Calculated properties

| Compound | Space group | Case | Theory | Remark | Result | lab value |
|---|---|---|---|---|---|---|
| β-bismuth niobate | - | nitrogen on the oxygen site, Wyck. 2i, x/a = 0.42, y/b = 0.45, z/c = 0.23 | r²SCAN with HSE06 band edges | - | ZPL (e⁻ capture at q = 0) 2.86 eV; relaxation energy for electron capture in charge state 0 0.85 eV; average phonon energy for electron capture in charge state 0 56 meV; Huang–Rhys factor S (lower bound, electron capture, q = 0) 15.3; classical CC-diagram barrier to nonradiative electron trapping by a defect of charge 0 1.19 eV; free-to-bound emission peak (radiative electron capture, initial q = 0) 2.01 eV | - |
| Mg3Cd | P6_3/mmc | - | B3LYP | - | a-axis length 6.345 Å; c lattice constant 5.094 Å | a = 6.28, c = 5.08 Å (DO19) |
| CrTi on amorphous Al2O3 | - | - | r²SCAN | a learned potential made the glass; this method failed a lab check: effective work function on HfO₂ | WF_eff 3.697 eV | - |
| RbYO2 | R-3m | zirconium on the yttrium site | r²SCAN with HSE06 band edges | further charges may be stable | number of unpaired spins in charge state +1 0.00; number of unpaired spins in charge state 0 1 | - |